r2SCAN+rVV10 gives Ca3Tl3SeS2Cl3 (space group No. 8) (-1% uniaxial strain along [100]) a longest distance from Se to its first shell of neighbours of 3.040 Å and a mean transverse strain of 0.299 %. HSE06 gives ordered Cd0.25Zn0.75Se0.5Te0.5 (space group No. 6) (-3.6% biaxial strain in the (010) plane) a longest distance from Se to its first shell of neighbours of 2.631 Å and a strain normal to the (010) plane of 3.083 %.